Compound & Space group & Functional & Result \\
\hline
C16H20S2Si2 & P21/c & r2SCAN+rVV10 shifted to the HSE06 gap & static refractive index n(0) 1.92; ε$_∞$ 3.67; RI at 589 nm 2.08; birefringence Δn at long wavelengths 0.573; Δn at 589 nm 0.845; lowest photon energy with direct absorption coefficient α$_{dir}$ ≥ 1 μm⁻¹ 3.00 eV \\
SrCu$_2$F$_8$ & C2/m & r2SCAN+rVV10 shifted to the HSE06 gap & static refractive index n(0) 1.61; ε$_∞$ 2.60; RI at 589 nm 1.65; birefringence Δn at long wavelengths 0.301; Δn at 589 nm 0.336; Abbe value 25 \\
copper indium vanadium sulfide (Cu2InVS4) & Ama2 & r2SCAN shifted to the HSE06 gap & static refractive index n(0) 2.73; ε$_∞$ 7.45; RI at 589 nm 3.31; birefringence Δn at long wavelengths 0.053; Δn at 589 nm 0.030; lowest photon energy with direct absorption coefficient α$_{dir}$ ≥ 1 μm⁻¹ 2.15 eV \\
NaTlO2 & R-3m & r2SCAN shifted to the HSE06 gap & static refractive index n(0) 2.14; ε$_∞$ 4.57; RI at 589 nm 2.29; birefringence Δn at long wavelengths 0.102; Δn at 589 nm 0.108; lowest photon energy with direct absorption coefficient α$_{dir}$ ≥ 1 μm⁻¹ 2.56 eV \\